DFT results

LiBGeS4 in I-4 (I-4 order with 100% unlike pairs) was studied in r2SCANh, where its calculated electronic band gap equals 3.6 eV.
Within r2SCAN meta-GGA, In₄IrRuSr₂ in Amm2, No. 38 is found to have an In 5p PDOS per atom integrated over occupied states of 2.2 and an occupied In 5p band centre relative to E_F of -2.60 eV.